compound & space group & case & theory & remark & magnetic moment per atom [μB per atom] \\
\hline
AlTi$_{2}$VO$_{6}$ & P1 & - & r2SCAN+U & - & 0.0 \\
Zr$_{4}$Mn$_{4}$Si$_{7}$ & I4/mmm & - & DFT (r2SCAN) & - & 0.0 \\
Li$_{2}$MnCrF$_{6}$ & P1 & - & r2SCAN+U & - & 0.1 \\
ordered MnAl$_{1.5}$Ga$_{1.5}$ & C222 & - & DFT (r2SCAN) & - & 0.7 \\
Ni$_{4}$N (tetranickel nitride) & Pm$\bar{3}$m & ε$_{biax}$ = +2.4% in the (001) plane, all other strains zero & DFT (r2SCAN) & doubtful: the cells may be in different spin or electronic states, so their differences needn't come from the stated change & 0.4 \\
BaCuMnSe$_{3}$ & Cmcm & - & DFT (r2SCAN) & - & 0.7 \\
In$_{2}$MoO$_{4}$(TeO$_{3}$)$_{2}$ & P2$_{1}$/c & - & DFT (r2SCAN) & - & 0.0 \\
Cr$_{2}$CoNi & Pmmm & - & DFT (r2SCAN) & - & 0.3 \\